Computed values

orthorhombic Na2S5 (Pnma) by DFT (r2SCAN) → strongest infrared line 174 cm-1, strongest infrared line's intensity 88.0 km/mol, total infrared intensity 700 km/mol, highest polar longitudinal frequency 497 cm-1